With r2SCAN, we obtain for Al8NiSc2 (space group P4/mmm) a real relative permittivity (n² − k²) at 633 nm of 7.4 and an ε″(633 nm) of 26. With r2SCAN, we obtain for Cu2SeY2 (space group R-3m) a real relative permittivity (n² − k²) at 633 nm of -5.0 and an ε″(633 nm) of 4.8.